Simulation summary

AlZn2AgSe4(110) slab (I-42m, tetragonal), Se termination above 2 Zn, from the bulk band edges; DFT-HSE06; VBM depth below vacuum: 6.40 eV
IrLiRb2H6 (P-3m1, trigonal); DFT-r2SCAN; average net Bader charge per Rb atom: 0.82 e; average net Bader charge per Li atom: 0.87 e; average net Bader charge per Ir atom: 0.02 e; average net Bader charge per H atom: -0.42 e
NiSb(10-11) [P63/mmc]/Ta4AlC3(0001) [P63/mmc] interface; r2SCAN+rVV10; work per unit area to separate the interface into two free surfaces: 3.61 J/m^2; minimum interfacial distance: 2.39 Å; Φ(NiSb) − Φ(Ta4AlC3): -0.56 eV
FeGa3 (P42/mnm), (100) surface, ending in 2 Ga over FeGa2, from the bulk band edges; DFT-HSE06; surface electron affinity: 3.70 eV
URb2Cs3S6 (C2/m, monoclinic); r2SCAN+rVV10; absolute value of the spin moment μ_S at the U site (SOC included): 0.17 μB; net spin moment with SOC: 1.00 μB per formula unit
Rh2NiBa2 (Immm, orthorhombic); DFT-r2SCAN; density of electronic states at ε_F: 0.57 per eV per atom
NbRbO3 (P4mm, tetragonal), native O interstitial; r2SCAN with HSE06 band edges (remark: further charges may be stable); trap level E_t − E_v (2−/0): 1.85 eV; trap depth E_c − E_t (2−/0): 1.22 eV
Mo(S1−xTex)2 (x = 0.3665) (P63/mmc, hexagonal), random mixed crystal; r2SCAN+rVV10; mixing energy: 27.2 meV atom⁻¹; regular-solution interaction parameter: 0.176 eV per shared site; crystal density: 5.98 g cm⁻³; relative volume deviation from Vegard's law: 3.2 %
InEu3P3 (Pnma, orthorhombic); r2SCAN+rVV10; C44: 39.3 GPa; C55: 31.0 GPa; C66: 34.2 GPa
alpha-AlLi3H6, conduction-band electrons; r2SCAN + spin-orbit coupling; S at carrier concentration 1e+18 cm⁻³ and T = 900 K: -785 μV K⁻¹; S at carrier concentration 1e+19 cm⁻³ and T = 900 K: -587 μV K⁻¹; S at carrier concentration 1e+20 cm⁻³ and T = 900 K: -388 μV K⁻¹; S at carrier concentration 1e+21 cm⁻³ and T = 900 K: -193 μV K⁻¹
RuPuSi (Pnma, orthorhombic); DFT-r2SCAN; formation energy per atom: -0.72 eV per atom
Fe2PO4Cl (C2/c, monoclinic); r2SCAN+U; distance to the convex hull: 0.0 meV atom⁻¹; crystal density: 3.67 g cm⁻³